Calculated properties

RhB(0001) slab [P6_3/mmc], top layer half a plane of Rh, then B; r2SCAN meta-GGA; mean of the two principal surface stresses (tension positive): 3.4 N/m
In5AgLa(112) slab [P4/mmm], top layer 2 In, then LaAgIn; r2SCAN meta-GGA; mean of the two principal surface stresses (tension positive): 1.6 N/m
Ca2PtRhO6 [C2/m], (101) surface, ending in 2 O over O; r2SCAN meta-GGA; mean of the two principal surface stresses (tension positive): 1.2 N/m
BaYAgO3 [P21/m], (100) surface, ending in Ba over O; r2SCAN meta-GGA; mean of the two principal surface stresses (tension positive): 0.1 N/m